Calculated properties

r²SCAN+U predicts that Cr1 Gd1 O4 (I4_122) has a 11 component of the elastic stiffness tensor in Voigt notation of 222 GPa, a 12 component of the elastic stiffness tensor in Voigt notation of 56.8 GPa, a 13 component of the elastic stiffness tensor in Voigt notation of 87.9 GPa, a 33 component of the elastic stiffness tensor in Voigt notation of 311 GPa, a 44 component of the elastic stiffness tensor in Voigt notation of 47.0 GPa and a 66 component of the elastic stiffness tensor in Voigt notation of 13.6 GPa.